Simulation summary

At the HSE06 level, CeMgInBr6 [P-31c] shows a theoretical electronic band gap of 3.84 eV.

At the r²SCAN level, rhombohedral ruthenium lead boride Ru₈PbB₉ [#160] (long dopant–dopant distance) (remark: doubtful: the cell, or its vacuum, may be too small for this result) shows a pair binding energy (negative = bound) of -0.464 eV.

At the r²SCAN level, monoclinic ZnAtO₃(OH) [#9] shows a 3d orbital population per Zn atom (occupied states) of 9.9, a VBM-referenced center of mass of the occupied Zn 3d partial DOS of -4.55 eV, a 6p orbital population per At atom (occupied states) of 2.0, a VBM-referenced center of mass of the occupied At 6p partial DOS of -4.95 eV, a 2p orbital population per O atom (occupied states) of 5.0 and a VBM-referenced center of mass of the occupied O 2p partial DOS of -2.60 eV.

At the HISS level, the monoclinic strontium zirconium oxide Sr₂Zr₃O₈(110) surface [#12] (d_slab = 16.9 Å) shows a theoretical min. direct gap of 6.112 eV.

According to r²SCAN, orthorhombic sodium vanadium oxide NaV₃O₇ [#62] (remark: the magnetic order is undecided) has a magnetic moment of 0.18 Bohr magnetons per atom.

According to r²SCAN, tetragonal LaPd₂SbAs [#129] has an optical reflectivity R at 450 nm of 45 %, an optical reflectivity R at 550 nm of 47 %, an optical reflectivity R at 633 nm of 44 % and an optical reflectivity R at 650 nm of 43 %.

According to derived from the RPA on formation and cohesion (on r2SCAN's orbitals), tetragonal intermetallic Ti₅Bi₄ [#87] has a compound formation energy per bismuth atom in the random phase approximation of -0.43 eV.

According to r2SCAN+rVV10, the triclinic C₁₇H₉Cl₂NO₃Pb(111̄) surface [#2] (H (out of C₂HCl) termination above C, 2 H, 2 C, 2 C, OH, C₂Cl (out of C₂HCl) and Cl, from the bulk band edges) has a conduction band minimum below the vacuum level of 4.27 eV.

According to r²SCAN, tetragonal lanthanum iron rhodium silicide LaFeRhSi₂ [#119] has an electric field gradient V_zz at La of -7.58 ×10²¹ V/m², an EFG asymmetry parameter η at the La site of 0.06, an absolute value of eQV_zz/h at the lanthanum nucleus of 37.7 MHz, a position of the highest-frequency peak in the lanthanum NQR spectrum of 8.08 MHz, an electric field gradient V_zz at Fe of 2.05 ×10²¹ V/m² and an EFG asymmetry parameter η at the Fe site of 0.45.

According to r²SCAN, Ce2NiPdGe4 [Amm2] has a heat of formation of -0.79 eV/atom.

According to r²SCAN, cubic intermetallic RePtBe₄ [#216] has a V/N of 10.0 A^3/atom.

According to a dielectric-dependent hybrid + SOC, the LaAlₓLu₁₋ₓO₃ (x = 0.25)/KTaₓNb₁₋ₓO₃ (x = 0.5) interface, strained to BaTiO₃ (001) (remark: this method failed a lab check: barrier for electrons) has a CBO (KTa₀.₅Nb₀.₅O₃ − LaAl₀.₂₅Lu₀.₇₅O₃) of -3.536 eV.

At the r2SCAN+rVV10 level, tetragonal barium strontium bismuth oxide Ba₂Sr₄Bi₃O₂ [#139] shows a CIE L* of 55, an a* of -3, a b* (CIELAB color) of -11 and a C*_ab of 11.

According to r²SCAN, Np2Tc3Si4 [P21/c] (remark: metallic, and in good metals electrons carry most of the heat) has a bulk-to-shear modulus ratio of 1.81, a longitudinal wave velocity of 5.15 km s⁻¹, a transverse elastic wave velocity v_t of 2.91 km s⁻¹, an average elastic wave velocity v_m of 3.23 km s⁻¹, a Debye temperature θ_D of 376 K and a κ_L,min of 0.93 W m-1 K-1.

According to r²SCAN, orthorhombic intermetallic Ti₅In [#65] (-0.75% [010] uniaxial strain) has a N(E) within ~0.2 eV of E_F of 1.268 states/eV per atom.

According to r²SCAN, V2Ni3Ga [Cmmm] has a mean Bader effective charge Q_B of V of 0.97 e, a mean Bader effective charge Q_B of Ni of -0.66 e and a mean Bader effective charge Q_B of Ga of 0.04 e.

According to r²SCAN, tetragonal sodium nickel hydride NaNi₄H₈ [#119] has a theoretical density of 4.15 g/cm3, an energy relative to competing phases of 120 meV atom⁻¹, an atomisation energy per atom of 2.93 eV/atom and a DOS at E_F of 0.20 per eV per atom.

At the r²SCAN level, monoclinic lanthanum aluminum germanide La₂AlGe₂ [#15] shows a 5d orbital population per La atom (occupied states) of 2.2, a La 5d-band center vs. E_F (occupied states) of -2.02 eV, a 4f orbital population per La atom (occupied states) of 0.2, a La 4f-band center vs. E_F (occupied states) of -1.50 eV, a 3p orbital population per Al atom (occupied states) of 1.9 and an Al 3p-band center vs. E_F (occupied states) of -3.16 eV.

According to r²SCAN, orthorhombic gallium aluminum silicide GaAl₁₄Si [#38] has a theoretical electronic band gap of 0.00 eV.

At the r²SCAN level, ZnCrPa2O8 [C2/m] shows a hole effective mass at 7 degrees from the direction perpendicular to the bc plane of 5.7 m0 and a m_h at 7° to [001] of 22 m0.

At the HSEsol level, Sn11ReO24 [Pmmm] shows a magnetic moment of 0.00 Bohr magnetons per atom.

At the r²SCAN level, monoclinic intermetallic AgInGa₂ [#11] shows a V/N of 20.4 A^3/atom.

According to r²SCAN, rhombohedral intermetallic Sr₂Ni₁₅Cu₂ [#166] has an electronic DOS at the Fermi energy of 0.97 per eV per atom.

At the r²SCAN level, Pd2TaIn [P4/mmm] shows an interband imaginary permittivity ε″ at 0.5 eV of 62, an interband imaginary permittivity ε″ at 0.75 eV of 41, an interband imaginary permittivity ε″ at 1 eV of 19, an interband imaginary permittivity ε″ at 1.25 eV of 15, an interband imaginary permittivity ε″ at 1.5 eV of 14 and an interband imaginary permittivity ε″ at 2 eV of 13.

At the r2SCAN+rVV10 level, cubic Ba₄As₂S [#227] shows an energy separation between the two highest valence bands of 0.00 eV.

At the DD-RSH-CAM level, substitutional phosphorus on the silicon site in monoclinic Y₂Si₂O₇ [#11] (2e site (0.71, 0.25, 0.13)) shows a (+/-) level relative to the valence band maximum of 6.49 eV and a (+/-) level's depth below the conduction band minimum of 2.58 eV.

At the r2SCAN+rVV10 level, orthorhombic La₄PSe₃ [#65] shows an absorption cross section per unit volume of a small sphere in water from 400 to 700 nm of 14 μm²/μm³ and an absorption cross section per unit volume of a small sphere in water from 700 to 1350 nm of 29 μm²/μm³.

According to r2SCAN+U, rhombohedral cesium copper chromium fluoride Cs₂Cu₃CrF₁₂ [#166] has an opposite-spin valence band edge below the VBM of 0.12 eV and an opposite-spin conduction band edge above the CBM of 1.65 eV.

According to r2SCAN+rVV10, orthorhombic thallium aluminum chloride Tl₃AlCl₆ [#36] has a CBM effective mass of 1.00 m0.

According to LDA, RhPtNi2Ge2 [P4mm] (remark: doubtful: it includes the strain energy of another functional's geometry) has a heat of formation of -0.45 eV/atom.

According to r²SCAN, trigonal titanium bromide TiBr₂ [#164] has a unit-cell edge length a of 3.830 Å and a c-axis lattice parameter of 6.534 Å. In the lab, it shows a = 3.629, c = 6.492 Å (CdI2 type).

At the r2SCAN+U level, trigonal barium cobalt plutonium oxide BaCoPuO₆ [#163] shows a hull distance of 91 meV atom⁻¹, a theoretical density of 6.57 g/cm3 and a formation energy with SOC of -2.404 eV/atom.